First-principles data

rVV10 run on Cs2ZnGe3Se8 (space group P212121) finished: volume of the conventional unit cell (Z = 4) = 1712 Å³, volume per atom = 30.58 Å³
DFT (r2SCAN) run on dysprosium iridium boride (DyIr₆B₄) (space group Pmmm, no. 47) finished: volume of the conventional unit cell = 156.1 Å³, number of formula units Z = 1
hybrid DFT (HSE06) run on potassium sodium indium silicide (KNaIn₂Si₂) (space group P4mm, no. 99) finished: volume of the conventional unit cell (6 atoms) = 160.7 Å³, volume per atom = 26.78 Å³
DFT (r2SCAN) run on scandium silver selenide (ScAgSe₂) (space group C2/m, no. 12) finished: volume of the conventional unit cell = 379.1 Å³, number of atoms in the cell = 16